First-principles data

Compound; Space group; Functional; Result
GaAl3N4; P-43m; PBEsol; unit-cell volume (8 atoms) 86.19 Å³
monoclinic PtBa4SeI2; No. 10; r2SCAN; "cell volume 324.5 Å³; number of atoms in the cell 8"
Co2Al2Ge; P-3m1; SevenNet-0 (machine-learned potential); "cell volume V 67.25 Å³; number of formula units Z 1"
hexagonal PbAl2GaLa2; No. 187; r2SCAN; "unit cell volume 157.3 Å³; number of formula units Z 1"
SnGeSi; Imm2; r2SCAN; "volume of the conventional unit cell (Z = 4) 306.4 Å³; volume per atom 25.53 Å³"
BaNa4Y4; I4/mmm; SevenNet-0 (machine-learned potential); "unit cell volume 639.2 Å³; number of atoms in the cell 18; volume per atom 35.51 Å³"
hexagonal Al2Th; No. 191; PBE; conventional cell volume (3 atoms) 70.26 Å³
Sc3IrC4; Immm; SevenNet-0 (machine-learned potential); volume of the conventional unit cell (16 atoms) 188.8 Å³
orthorhombic HfPbO3; No. 62; PBEsol; "volume of the unit cell 272.7 Å³; number of atoms in the cell 20"
tetragonal BiMnBaF; No. 129; r2SCAN; "unit cell volume (Z = 2) 205.1 Å³; volume per atom 25.64 Å³"
monoclinic Cs2SiB4O9; No. 5; r2SCAN; "unit cell volume 455.0 Å³; number of atoms in the cell 32"
PtRhO4; I41md; r2SCAN; "unit-cell volume (24 atoms) 255.1 Å³; volume per atom 10.63 Å³"
tetragonal Al2CuAgS4; No. 82; rev-vdW-DF2; "unit-cell volume (16 atoms) 317.4 Å³; volume per atom 19.84 Å³"
orthorhombic C7H7N3; No. 29; r2SCAN+rVV10; volume of the conventional unit cell (68 atoms) 635.1 Å³
monoclinic Al5Ga6Ag; No. 12; r2SCAN; "volume of the unit cell 416.2 Å³; number of formula units Z 2"
KRuO3; R-3m; PBEsol; "cell volume V (hexagonal axes, 30 atoms) 422.0 Å³; volume per atom 14.07 Å³"
orthorhombic ZnCd2O3; No. 44; r2SCAN+rVV10; cell volume (Z = 2) 173.4 Å³
orthorhombic Ru2WZr3Si3; No. 38; PBEsol; unit cell volume (18 atoms) 287.6 Å³
fluorite-type CoSi2; -; WC; "unit cell volume 152.0 Å³; number of atoms in the cell 12"
monoclinic GaInP2; No. 8; PBEsol; "volume of the conventional unit cell 541.9 Å³; number of formula units Z 6"
orthorhombic NbErO4; No. 65; PBE; "conventional cell volume 161.0 Å³; number of formula units Z 2"
tetragonal WTiO5; No. 107; PET-OMAD-S (machine-learned potential); "unit-cell volume 243.3 Å³; number of formula units Z 2"
tetragonal MgNi2FeN; No. 123; LDA; "conventional cell volume 51.88 Å³; number of formula units Z 1"
orthorhombic C3H20N4O10; No. 42; PET-OMat-S+D3(BJ) (machine-learned potential); "unit cell volume 1180 Å³; number of atoms in the cell 148"